Simulation summary

Formula & Symmetry & Theory & Result \\
\hline
TaV5 & P-3m1 & DFT-PBEsol & unit cell volume (Z = 1) 82.70 Å³ \\
ThBi2 & P4/nmm & PET-OMat-S (machine-learned potential) & unit-cell volume 195.3 Å³; number of formula units Z 2 \\
In$_3$Ga$_3$P$_4$Sb$_2$ & P3m1, No. 156 & DFT-PBEsol & unit cell volume (12 atoms) 305.6 Å³; volume per atom 25.46 Å³ \\
ordered Sr$_{1.5}$Ca$_{0.5}$AuSb & P-4m2, No. 115 & PET-OMAD-S (machine-learned potential) & volume of the conventional unit cell (8 atoms) 225.2 Å³; volume per atom 28.15 Å³ \\